We ran r2SCAN on Y4AsTe3 [Cmmm] and found that its volume of the conventional unit cell is 452.7 Å³ and its number of atoms in the cell is 16.
When BaRh2GaAs [I4mm] is calculated with PBEsol, the volume of the conventional unit cell is 204.3 Å³ and the number of formula units Z is 2.
When ScAlN2 [I4_1/amd] is calculated with PET-OMat-S (machine-learned potential), the conventional cell volume is 162.3 Å³ and the number of formula units Z is 4.
We ran r2SCAN+rVV10 on In3Se4 [R-3m] and found that its conventional cell volume (hexagonal axes, Z = 3) is 528.8 Å³ and its volume per atom is 25.18 Å³.
When MgPb4SSe4 [I4mm] is calculated with PET-MAD-S 1.6 (machine-learned potential), the cell volume is 552.6 Å³ and the number of formula units Z is 2.
When Ni3SnTe4 [P-3m1] is calculated with r2SCAN+rVV10, the unit cell volume (Z = 1) is 171.4 Å³.
We ran PET-MAD-S 1.6 (machine-learned potential) on WHfO4 [Pmn21] and found that its unit cell volume is 143.2 Å³ and its number of atoms in the cell is 12.
When NiCo3S4 [R3m] is calculated with r2SCAN+rVV10, the volume of the unit cell (hexagonal axes, Z = 9) is 941.0 Å³ and the volume per atom is 13.07 Å³.